orthorhombic SrV3O7 (Pnma, #62), O 1s core electrons; r2SCAN+U; core-level binding energy referenced to the VBM 529.86 eV